crystal & symmetry & method & result \\
\hline
monoclinic ZnBeAlF$_7$ & P2$_1$/m & DFT (r2SCAN) & volume of the conventional unit cell (20 atoms) 227.6 Å³; volume per atom 11.38 Å³ \\
tetragonal Cu$_2$AuSbSe$_4$ & I$\bar{4}$2m & r2SCAN+rVV10 & unit cell volume (16 atoms) 378.1 Å³; volume per atom 23.63 Å³ \\
HfNi2Si2 & I4/mmm & BLYP & unit cell volume 142.3 Å³; number of formula units Z 2 \\
hexagonal KLi$_2$AlF$_6$ & P6$_3$/m & DFT (r2SCAN) & volume of the conventional unit cell (Z = 2) 260.2 Å³ \\
tetragonal Cs$_3$Ag$_2$Br & P4/mmm & DFT (PBEsol) & volume of the unit cell 238.3 Å³; number of atoms in the cell 6 \\
orthorhombic CsCu$_2$Cl$_3$ & Cmcm & DFT (PBE) & volume of the conventional unit cell (Z = 4) 686.6 Å³; volume per atom 28.61 Å³ \\
Al2Si4S11 & P-1 & HSE06+D3 & cell volume V 412.2 Å³; number of atoms in the cell 17 \\
trigonal Pb$_2$Sn$_2$CdTe$_5$ & P3m1 & hybrid DFT (HSE06) & cell volume V 344.2 Å³; number of formula units Z 1; volume per atom 34.42 Å³ \\
cubic Nb & Im$\bar{3}$m & CHGNet 0.3.0 (machine-learned potential) & unit cell volume 36.93 Å³; number of atoms in the cell 2 \\
Tl2Cu2GeS4 & C2 & HSE06+D3 & cell volume V 366.5 Å³; number of formula units Z 2 \\
trigonal Mg$_4$CdSnO$_6$ & P$\bar{3}$m1 & PET-OMat-S (machine-learned potential) & volume of the conventional unit cell 136.1 Å³; number of atoms in the cell 12 \\
rhombohedral ordered ThCd$_{0.5}$Zn$_{0.5}$AsN & R3m & r2SCAN+rVV10 & volume of the unit cell (hexagonal axes, 24 atoms) 477.8 Å³ \\
hexagonal Hf$_3$Ti$_5$V & P$\bar{6}$2m & DFT (r2SCAN) & conventional cell volume (Z = 1) 169.9 Å³ \\
tetragonal TaZnAg & P4/nmm & DFT (PBEsol) & unit cell volume 95.93 Å³; number of formula units Z 2; volume per atom 15.99 Å³ \\
hexagonal CdTe & P6$_3$/mmc & MACE-MPA-0 (machine-learned potential) & volume of the conventional unit cell 116.2 Å³; number of formula units Z 2; volume per atom 29.05 Å³ \\
triclinic HS$_2$O$_3$Cl$_3$ & P1 & r2SCAN+rVV10 & volume of the conventional unit cell 172.6 Å³; number of formula units Z 1 \\
monoclinic C$_4$MnNSe$_5$ & C2/c & rVV10 & unit cell volume 1072 Å³; number of formula units Z 4; volume per atom 24.37 Å³ \\
Hf5ZrN6 & P-6m2 & LAK & cell volume 142.7 Å³; number of formula units Z 1 \\
hexagonal Bi$_3$OTe$_3$ & P6$_3$/m & r2SCAN+rVV10 & conventional cell volume 453.7 Å³; number of formula units Z 2 \\
rhombohedral ordered Ta$_{1.5}$Nb$_{1.5}$Pt & R32 & DFT (r2SCAN) & cell volume (hexagonal axes) 414.1 Å³; number of atoms in the cell 24 \\
Li7AgAuN3 & R3m & PET-MAD-S 1.6 (machine-learned potential) & volume of the unit cell (hexagonal axes, 36 atoms) 416.4 Å³ \\
rhombohedral HgMgSeTe & R3m & MACE-MPA-0+D3(BJ) (machine-learned potential) & unit cell volume (hexagonal axes) 370.6 Å³; number of formula units Z 3 \\
monoclinic Al$_2$Si$_2$SO$_5$ & Cm & HISS & unit cell volume (Z = 2) 231.9 Å³ \\
Sn2GeSi2 & R3m & DFT (PBE) & cell volume V (hexagonal axes) 807.5 Å³; number of atoms in the cell 30 \\
cubic BaTiO$_3$ & Pm$\bar{3}$m & DFT (PBE) & unit cell volume (Z = 1) 65.97 Å³ \\
tetragonal BaIn$_4$ & I4/mmm & MACE-MPA-0 (machine-learned potential) & cell volume V (10 atoms) 310.6 Å³ \\
triclinic ScInSiGeO$_7$ & P1 & MACE-MPA-0 (machine-learned potential) & conventional cell volume 139.4 Å³; number of atoms in the cell 11 \\
monoclinic Nb$_2$AsP & Pc & DFT (PBEsol) & cell volume 130.8 Å³; number of formula units Z 2; volume per atom 16.35 Å³ \\
orthorhombic ordered Ga$_{0.75}$Al$_{0.25}$P & Pmm2 & DFT (r2SCAN) & volume of the conventional unit cell 162.5 Å³; number of atoms in the cell 8 \\
cubic MnLi$_2$Sn & Fm$\bar{3}$m & PET-OMat-S (machine-learned potential) & cell volume V 267.7 Å³; number of formula units Z 4; volume per atom 16.73 Å³ \\
Ag2ZnSiS2Se2 & P1 & DFT (PBEsol) & unit cell volume (8 atoms) 173.7 Å³ \\
Cs2KLa3S6 & C2/m & DFT (PBEsol) & unit cell volume (24 atoms) 735.8 Å³ \\